DFT results

CuLuS2 (space group #62)
functional: HSE06 hybrid DFT
cell volume: 322.1 Å³
number of formula units Z: 4